Computed values

SevenNet-l3i5 (machine-learned potential) gives BaIrO6Si in No. 149 a cell volume of 127.6 Å³, a number of atoms in the cell of 9 and a volume per atom of 14.18 Å³.
HSE gives ordered Mg0.5Zn0.5S in No. 33 a cell volume V (16 atoms) of 341.6 Å³.
r²SCAN gives FeNiSi4 in No. 123 a unit cell volume (Z = 1) of 75.72 Å³ and a volume per atom of 12.62 Å³.
r²SCAN gives Zr4Ni2In5 in P2/m a cell volume V (11 atoms) of 223.5 Å³.
r²SCAN gives Sr2Mg3AgSn4 in P-4m2 a unit cell volume (10 atoms) of 273.1 Å³.
PET-MAD-S 1.6 (machine-learned potential) gives GaP a cell volume V (Z = 4) of 161.8 Å³.
GGA-PBEsol gives BaHfN2 in No. 129 a unit cell volume of 140.1 Å³ and a number of atoms in the cell of 8.
GGA-PBE gives Sc4AlN5 in C2/m a cell volume (20 atoms) of 218.3 Å³ and a volume per atom of 10.92 Å³.